{"formula": "CoPt8 (100) surface", "sg": "I4/mmm, no. 139", "case": "outermost layer 3 Pt, subsurface CoPt2", "xc": "r²SCAN", "moment within spheres of topmost atoms (Co) [μB]": 2.37}
{"formula": "NaCl-type MnN (100) surface", "case": "outermost layer MnN, subsurface MnN", "xc": "r²SCAN", "moment within spheres of topmost atoms (Mn) [μB]": 3.49}
{"formula": "Sc5TiZn6 (010) surface", "sg": "Cmmm, no. 65", "case": "outermost layer Sc2Zn2, subsurface ScTiZn2", "xc": "r²SCAN", "moment within spheres of topmost atoms (Ti) [μB]": 1.17}
{"formula": "Ba2CoO4 (001) surface", "sg": "Pnma, no. 62", "case": "outermost layer Ba, subsurface 2 O", "xc": "r²SCAN+U", "moment within spheres of topmost atoms (O) [μB]": 0.41, "moment within spheres of topmost atoms (Co) [μB]": 2.92}
{"formula": "C8H18Cu3N12O6S2 (1-10) surface", "sg": "P-1, no. 2", "case": "outermost layer H (out of HN), subsurface half a plane of H, N (out of HN) and H", "xc": "r²SCAN+rVV10", "moment within spheres of topmost atoms (Cu) [μB]": 0.61}
{"formula": "alpha-GdB3O6 (11-1) surface", "case": "outermost layer B (out of BO), subsurface half a plane of O, B, O (out of BO) and O", "xc": "r²SCAN", "moment within spheres of topmost atoms (Gd) [μB]": 6.82}
{"formula": "CsFe3(SeO3)2F6 (10-12) surface", "sg": "P-3m1, no. 164", "case": "outermost layer F, subsurface O", "xc": "r²SCAN+U", "moment within spheres of topmost atoms (Fe) [μB]": 3.94}
{"formula": "ErFe2Si2", "sg": "I4/mmm", "case": "(103) surface, ending in Fe over Si", "xc": "r²SCAN", "remark": "4f moments left out", "moment within spheres of topmost atoms (Fe) [μB]": 2.53}
{"formula": "LaFe2Ge2 (101) surface", "sg": "I4/mmm, no. 139", "case": "outermost layer Ge, subsurface Fe", "xc": "r²SCAN", "moment within spheres of topmost atoms (Fe) [μB]": 2.51}
{"formula": "monoclinic KCrF3 (010) surface", "case": "outermost layer half a plane of K, subsurface F", "xc": "r²SCAN+U", "moment within spheres of topmost atoms (Cr) [μB]": 3.02}
{"formula": "D8₈ Mn5Si3 (10-11) surface", "case": "outermost layer half a plane of Mn, subsurface MnSi, MnSi, MnSi, 2 Mn and MnSi", "xc": "r²SCAN", "moment within spheres of topmost atoms (Mn) [μB]": 3.93}
{"formula": "NiSnF6", "sg": "R-3", "case": "(01-12) surface, ending in half a plane of F over 2 F and NiSn", "xc": "r²SCAN+U", "moment within spheres of topmost atoms (Ni) [μB]": 1.74}
{"formula": "Gd8Sn3O8 (100) surface", "sg": "C2/m, no. 12", "case": "outermost layer half a plane of Sn, subsurface O", "xc": "r²SCAN", "moment within spheres of topmost atoms (Gd) [μB]": 6.83}
{"formula": "K2Ni(SO4)2·6H2O (010) surface", "sg": "P21/c, no. 14", "case": "outermost layer O, subsurface H", "xc": "r²SCAN+U", "moment within spheres of topmost atoms (Ni) [μB]": 1.73}
{"formula": "C10H18Cu2N4O10", "sg": "P-1", "case": "(010) surface, ending in half a plane of H over O, 2 H, half a plane of H and NO", "xc": "r²SCAN+rVV10", "moment within spheres of topmost atoms (Cu) [μB]": 0.66}
{"formula": "NdScSb (103) surface", "sg": "I4/mmm, no. 139", "case": "outermost layer half a plane of Sc, subsurface Sb", "xc": "r²SCAN+rVV10", "remark": "4f moments left out", "moment within spheres of topmost atoms (Sc) [μB]": 0.50}